Calculated properties

TiRhBi (space group F-43m, cubic) by vdW-DF -> conventional cell volume (12 atoms) 261.2 Å³
KCN5O2 (space group P21/c) by MACE-MPA-0 (machine-learned potential) (remark: doubtful: it relaxed to a cell whose proportions differ from the given one's by over 8%) -> conventional cell volume 589.4 Å³, number of formula units Z 4
Ni4SiGe (space group P-6m2) by MACE-MPA-0 (machine-learned potential) -> conventional cell volume 68.59 Å³, number of formula units Z 1
rock-salt CrN (space group Fm-3m) by revTPSS (remark: not the ground state; doubtful) -> conventional cell volume 71.64 Å³, number of atoms in the cell 8
Y11Al2Ge8 (space group I4/mmm) by r2SCAN -> conventional cell volume (84 atoms) 1980 Å³
CrTiNb10Te16 (space group Pm, monoclinic) by r2SCAN -> conventional cell volume (Z = 1) 745.4 Å³
Ca3NCl3 (space group P21/m, monoclinic) by r2SCAN -> conventional cell volume 313.0 Å³, number of atoms in the cell 14, volume per atom 22.36 Å³
LiLuPtSn (space group F-43m, cubic) by r2SCAN -> conventional cell volume 288.9 Å³, number of atoms in the cell 16, volume per atom 18.06 Å³
Ta3VAsP3 (space group Pmm2, orthorhombic) by PBEsol -> conventional cell volume 121.8 Å³, number of formula units Z 1, volume per atom 15.22 Å³
CsCdSb (space group P4/nmm, tetragonal) by r2SCAN -> conventional cell volume (Z = 2) 222.8 Å³
C32H34N2O2S2 (space group P-1, triclinic) by r²SCAN+D3(BJ) -> conventional cell volume 645.8 Å³, number of formula units Z 1, volume per atom 8.969 Å³
La2BiTe (space group R-3m, rhombohedral) by r²SCAN+rVV10 -> conventional cell volume (hexagonal axes, Z = 3) 421.8 Å³, volume per atom 35.15 Å³
WMo3 (space group P4/mmm, tetragonal) by PBE -> conventional cell volume 63.36 Å³, number of formula units Z 1
Cs4Na4Tl4Bi3Sb (space group R3m, rhombohedral) by r2SCAN -> conventional cell volume (hexagonal axes) 1969 Å³, number of atoms in the cell 48
KCuH2 (space group C2/m, monoclinic) by MACE-MPA-0 (machine-learned potential) -> conventional cell volume 250.3 Å³, number of formula units Z 4, volume per atom 15.65 Å³
SrMgSi2N4 (space group P-62c, hexagonal) by r2SCAN -> conventional cell volume (16 atoms) 217.4 Å³
YAgCuPb (space group F-43m, cubic) by PET-OMat-S (machine-learned potential) -> conventional cell volume (Z = 4) 340.7 Å³
FeRuP2 (space group C2) by vdW-DF2 -> conventional cell volume (8 atoms) 113.0 Å³
Ti2Mo3Si3 (space group P1) by r²SCAN+rVV10 -> conventional cell volume (16 atoms) 229.3 Å³, volume per atom 14.33 Å³
Y3Co3In (space group Cmcm, orthorhombic) by PBEsol -> conventional cell volume (28 atoms) 536.1 Å³
Sc3Hf2N5 (space group C2/m, monoclinic) by r2SCAN -> conventional cell volume 228.6 Å³, number of formula units Z 2
Ba2Co5Ge4 (space group C2/m, monoclinic) by PBEsol -> conventional cell volume 401.9 Å³, number of atoms in the cell 22
Co2Hf3Si4 (space group C2/m, monoclinic) by PET-OMat-S (machine-learned potential) -> conventional cell volume (18 atoms) 271.0 Å³, volume per atom 15.05 Å³
FeNiPt2 (space group P4/mmm, tetragonal) by r2SCAN -> conventional cell volume 54.12 Å³, number of formula units Z 1